Calculated properties

Calculations on CaZr2Ir2 [I4/mmm] with DFT (r2SCAN) yield a shear modulus of 44 GPa and a Young's modulus of 114 GPa. With DFT (r2SCAN), we obtain for Y2B3C2 [Cmmm] a plasma energy of 4.7 eV, a root mean square Fermi speed of 0.59 ×10⁶ m/s, a states of both spins at Fermi level of 0.30 per eV per atom, an electron phonon coupling lambda of 0.53, a transport electron phonon coupling of 0.56 and a phonon energy below which half of the transport coupling lies of 46 meV. With DFT (r2SCAN), we obtain for tetragonal Cu2Pd9Mn [P4/mmm] a states at the Fermi level of 0.85 per eV per atom. Calculations on triclinic C6Al2Cl10N2S4 [P-1] (+2% strain along the [001] axis, no transverse cell relaxation) with r²SCAN+D4 (remark: doubtful) yield a mean electron mass of 2.35 electron masses. Calculations on tetragonal Sn2Ge5Si5 [P-4m2] with hybrid DFT (HSE06) yield a calculated widest gap near the Fermi level of 0.801 eV and a calculated gap between filled and empty levels of 0.801 eV. Calculations on monoclinic PuSrO2Br [P2_1/m] with r²SCAN+U yield a net moment of 0.00 μB per atom. With DFT (r2SCAN), we obtain for YScNi [C2/m] a plasma frequency of 2.69 eV, a rms Fermi velocity of 2.78 ×10⁵ m/s, a resistivity times mean free path of 20.0 ×10⁻¹⁶ Ω m², a lowest plasma frequency of 2.29 eV, a highest plasma frequency of 3.05 eV and a resistivity times mean free path along best axis of 15.9 ×10⁻¹⁶ Ω m². Calculations on tetragonal AgLi2AsS4 [I-42m] (biaxially strained by +4.5% in the (100) plane, cell otherwise fixed) with DFT (r2SCAN) yield a lowest optical phonon at the zone centre (negative if imaginary) of 52.49 cm⁻¹, a mean electronic relative permittivity of 5.016 and a long-wavelength refractive index (mean over directions) of 2.240.